{"compound": "Ti5C4N", "space_group": "Immm", "method": "r2SCAN", "main component Vzz of the EFG tensor at N [×10²¹ V/m²]": 0.42, "nitrogen electric field gradient (EFG) asymmetry parameter": 0.79, "magnitude of the N quadrupole coupling constant [MHz]": 0.208, "highest-frequency N NQR line [MHz]": 0.197}
{"compound": "CuNiF4", "space_group": "P2_1/c", "method": "GW (G₀W₀@r2SCAN)", "QP renormalization factor Z_VBM": 0.66, "QP weight at the CBM": 0.65}
{"compound": "HoAsS", "space_group": "Pnma", "method": "r2SCAN", "remark": "In frozen waves, with the same functional and other k-points, the mode nearest to the one at 109 cm⁻¹ lies at 97, so that frequency is doubtful; In frozen waves, with the same functional and other k-points, the mode nearest to the one at 113 cm⁻¹ lies at 97, so that frequency is doubtful", "pressure coefficient dω/dp of the highest optical phonon [cm-1/GPa]": 2.0, "γi of the highest-frequency mode": 0.68, "modulus of volume elasticity [GPa]": 93}
{"compound": "Ge22Sn12Te66 glass", "method": "r2SCAN with HSE06's shift", "remark": "a learned potential made the glass", "n at 1550 nm": 4.852}
{"compound": "MgBePb4S6", "space_group": "Cm", "method": "PET-MAD-S 1.6 (machine-learned potential)", "formation enthalpy [eV per atom]": -0.88}
{"compound": "CaIrO4", "space_group": "P2_1", "method": "r2SCAN", "cohesive energy per atom with spin-orbit coupling (SOC) [eV per atom]": 4.92}
{"compound": "Sc3Zr3CuTe2", "space_group": "P-62m", "method": "r2SCAN", "shear modulus [GPa]": 65.0, "Young's modulus of elasticity [GPa]": 161, "Poisson coefficient": 0.24, "calculated density [g/cm^3]": 6.30, "bulk modulus (K) [GPa]": 101, "universal anisotropy index A^U": 0.12}
{"compound": "C22H27Cl2NPb", "space_group": "C2", "method": "r2SCAN+rVV10", "number of electrons in occupied 2p states per N atom": 2.3, "barycentre of the filled part of the N 2p band referenced to the valence band edge Ev [eV]": -5.97, "number of electrons in occupied 1s states per H atom": 0.7, "barycentre of the filled part of the H 1s band referenced to the valence band edge Ev [eV]": -5.08, "number of electrons in occupied 6s states per Pb atom": 1.3, "barycentre of the filled part of the Pb 6s band referenced to the valence band edge Ev [eV]": -7.09}
{"compound": "Ti2Sn", "space_group": "I4/mmm", "system": "neutral O at an interstitial site, 27-atom cell, Sn-rich", "method": "N12", "remark": "doubtful: it includes the strain energy of another functional's geometry", "defect formation energy [eV]": -4.40}
{"compound": "PdCuZn6", "space_group": "R-3m", "method": "r2SCAN", "interband imaginary permittivity ε″ at 3 eV": 14, "interband imaginary permittivity ε″ at 5 eV": 5.3}
{"compound": "Fe3(PO4)2·8H2O", "space_group": "C2/m", "method": "r2SCAN+U+rVV10", "shear modulus [GPa]": 27.4, "Young's modulus of elasticity [GPa]": 69.5, "Poisson coefficient": 0.27, "calculated density [g/cm^3]": 2.79, "bulk modulus (K) [GPa]": 46.2, "universal anisotropy index A^U": 0.75, "experiment": "density = 2.68 g/cm³"}
{"compound": "Sr2AgCd2V3O12", "space_group": "I41/acd", "system": "temperature: 300", "method": "r2SCAN", "phonon thermal conductivity along the c axis at room temperature from r2SCAN Boltzmann transport calculations [W m-1 K-1]": 1.23}